K2Ba(NO2)4 in C2/m by DFT-r2SCAN => electron effective mass m* 30.00 m0
orthorhombic PuO$_2$Cl$_2$ in Pnma by DFT-r2SCAN => electron effective mass m* 31.00 m0
monoclinic ordered Bi$_2$S$_{0.5}$Se$_{0.5}$Te$_2$ in Cm by rVV10 => electron effective mass m* 0.12 m0
rhombohedral ordered Sn$_{0.2}$Si$_{0.8}$C in R3m by mBJ => electron effective mass m* 0.39 m0
Na2ThSb2 in P-3m1, +2.25% shear strain between [1-100] and [11-20] by DFT-r2SCAN (remark: doubtful) => electron effective mass m* 0.65 m0
PtBr3I in C2/m by r2SCAN+D3(BJ) => electron effective mass m* 0.44 m0
monoclinic Si$_2$H$_7$NS in Cc by r2SCAN+rVV10 => electron effective mass m* 0.67 m0
Ca4PdN2 in Cmcm by DFT-r2SCAN => electron effective mass m* 0.69 m0
Li2ZnGeF6 in R3 by DFT-r2SCAN => electron effective mass m* 0.88 m0
monoclinic ordered In$_{0.5}$Al$_{0.5}$F$_2$ in C2/c by DFT-r2SCAN => electron effective mass m* 0.82 m0
orthorhombic CsUTeO$_6$ in Imma by DFT-r2SCAN => electron effective mass m* 1.50 m0
LiNbO3-type NiTiO$_3$ by r2SCAN+U => electron effective mass m* 3.50 m0